BaInGeH (space group P6₃mc) was studied in r²SCAN+rVV10, where its total magnetic moment equals 0.00 μB per formula unit.
Sn₃Ta₅O₁₅ (space group Cm) was studied in r2SCAN, where its net moment equals 0.00 μB/formula unit.